First-principles data

At the HSE06 level, a vacancy–S defect pair (VSi–SC) in 4H-SiC (remark: S_C–v_Si can rearrange into a lower defect; shallow levels aren't counted) shows a highest stable charge state of 1 e and a lowest stable charge state q_min of -2 e.